First-principles data

SnGe3B12 [Ima2]; r²SCAN; magnetic moment: 0.00 μB/formula unit
AgTlTe [Pnma, orthorhombic]; r²SCAN; magnetic moment: 0.00 μB/formula unit
PbAuLa [P63/mmc, hexagonal]; r²SCAN; magnetic moment: 0.00 μB/formula unit
Pb2Al3MnY3 [P-62m, hexagonal]; LDA (remark: another spin order may be lower); magnetic moment: 1.49 μB/formula unit